Task: estimate the r2SCAN+rVV10 with HSE06 band edges result for pyrochlore La2Zr2O7(110) grown on cubic KTaO3(110).
Answer: valence offset (film less substrate) 0.381 eV and conduction offset (film less substrate) 2.50 eV

Q: What does r2SCAN+rVV10 with HSE06 band edges give for trigonal Er2O2Se(01-11) grown on monoclinic CaGa4O7(110) (remark: 4f levels left out)?
A: The valence offset (film less substrate) is 2.63 eV and the conduction offset (film less substrate) is 1.12 eV.

Task: estimate the r2SCAN+rVV10 with HSE06 band edges result for Pnma GeS(100) on I-42d CuInSe2(110).
Answer: valence offset (film less substrate) -0.0630 eV and conduction offset (film less substrate) 0.884 eV

Task: estimate the r2SCAN+rVV10 with HSE06 band edges result for cubic BaF2(110) grown on cubic LuNiSb(110).
Answer: valence offset (film less substrate) -5.89 eV and conduction offset (film less substrate) 2.60 eV

Task: estimate the r2SCAN+rVV10 with HSE06 band edges result for stannite Ag2ZnSnS4(001) grown on tetragonal LaCuOSe(102).
Answer: valence offset (film less substrate) -0.607 eV and conduction offset (film less substrate) -1.91 eV

Q: What does r2SCAN+rVV10 with HSE06 band edges give for monoclinic Nb2O5(100) grown on orthorhombic Y3GaO6(110)?
A: The valence offset (film less substrate) is -1.03 eV and the conduction offset (film less substrate) is -2.36 eV.

Task: estimate the r2SCAN+rVV10 result for tetragonal ZnGeAs2(100) grown on cubic GaP(100), coincidence cell 2 (remark: not checked against measurements).
Answer: valence offset (film less substrate) 0.54 eV and conduction offset (film less substrate) -0.64 eV

Task: estimate the r2SCAN+rVV10 with HSE06 band edges result for cubic ZnSe(110) grown on tetragonal AlInP2(100) [zincblende (110)] (remark: not checked against measurements).
Answer: valence offset (film less substrate) -0.36 eV and conduction offset (film less substrate) -0.20 eV

Q: What does r2SCAN+rVV10 with HSE06 band edges give for marcasite-type OsSb2(110) grown on trigonal SnS2(0001)?
A: The valence offset (film less substrate) is 1.16 eV and the conduction offset (film less substrate) is -0.237 eV.

Q: What does r2SCAN+rVV10 with HSE06 band edges give for tetragonal RbAlF4(001) grown on triclinic HfZrO4(001) [baddeleyite (001)]?
A: The valence offset (film less substrate) is 0.04 eV and the conduction offset (film less substrate) is 4.33 eV.

Q: What does HSE06 hybrid DFT give for zinc-blende BeTe(100) grown on tetragonal ZnSnP2(100), coincidence cell 2 (remark: not checked against measurements)?
A: The valence offset (film less substrate) is -0.22 eV and the conduction offset (film less substrate) is 0.43 eV.

Q: What does r2SCAN+rVV10 with HSE06 band edges give for cubic SrTiO3(100) grown on half-Heusler TaRuSb(100)?
A: The valence offset (film less substrate) is -2.71 eV and the conduction offset (film less substrate) is -0.62 eV.

Q: What does r2SCAN+rVV10 with HSE06 band edges give for F-43m ErAuSn(100) on Fm-3m PbS(100) (remark: 4f levels left out)?
A: The valence offset (film less substrate) is 1.02 eV and the conduction offset (film less substrate) is 0.601 eV.

Task: estimate the r2SCAN+rVV10 with HSE06 band edges result for I41/amd HfSiO4(100) on Fm-3m Na2O(111).
Answer: valence offset (film less substrate) -2.35 eV and conduction offset (film less substrate) 1.34 eV

Task: estimate the r2SCAN+rVV10 with HSE06 band edges result for cubic SrCl2(110) grown on rhombohedral RbSmO2(10-14) (remark: 4f levels left out).
Answer: valence offset (film less substrate) -1.47 eV and conduction offset (film less substrate) 0.291 eV

Task: estimate the r2SCAN+rVV10 with HSE06 band edges result for tetragonal Rb2HgO2(001) grown on tetragonal BaMoO4(001).
Answer: valence offset (film less substrate) 2.44 eV and conduction offset (film less substrate) 0.31 eV

Task: estimate the r2SCAN+rVV10 with HSE06 band edges result for c-BN(110) grown on orthorhombic AlGaN2(100) [wurtzite (11-20)].
Answer: valence offset (film less substrate) -0.29 eV and conduction offset (film less substrate) 1.12 eV

Q: What does r2SCAN+rVV10 with HSE06 band edges give for monoclinic As2Te3(100) grown on orthorhombic MgB7(001)?
A: The valence offset (film less substrate) is 0.911 eV and the conduction offset (film less substrate) is -0.577 eV.

Q: What does r2SCAN+rVV10 with HSE06 band edges give for P4/nmm SnO(001) on P63mc InN(11-20)?
A: The valence offset (film less substrate) is 1.11 eV and the conduction offset (film less substrate) is 0.67 eV.

Q: What does HSE06 hybrid DFT give for zinc-blende ZnTe(110) grown on tetragonal InGaAs2(100) [zincblende (110)] (remark: not checked against measurements)?
A: The valence offset (film less substrate) is -0.18 eV and the conduction offset (film less substrate) is 1.27 eV.

Q: What does r2SCAN+rVV10 with HSE06 band edges give for cubic BaTe(100) grown on rhombohedral RbLaO2(10-11), coincidence cell 2?
A: The valence offset (film less substrate) is 1.65 eV and the conduction offset (film less substrate) is -1.06 eV.

Experiment gives the interface of Si with CdF2 a conduction band offset of 0.6 eV (Si's edge is the higher, film, across a thin CaF2 layer on Si(111), XPS).
Q: What does r2SCAN+rVV10 with HSE06 band edges give for Fm-3m CdF2(110) on Fd-3m Si(110), fit 2?
A: The valence offset (film less substrate) is -4.52 eV and the conduction offset (film less substrate) is -0.408 eV.

Task: estimate the r2SCAN+rVV10 with HSE06 band edges result for C2/m NiPS3(001) on P63mc ZnO(11-20).
Answer: valence offset (film less substrate) -0.0816 eV and conduction offset (film less substrate) 0.390 eV

Q: What does r2SCAN+rVV10 with HSE06 band edges give for P3121 GeO2(10-10) on P63/mmc WSe2(0001)?
A: The valence offset (film less substrate) is -4.09 eV and the conduction offset (film less substrate) is -0.08 eV.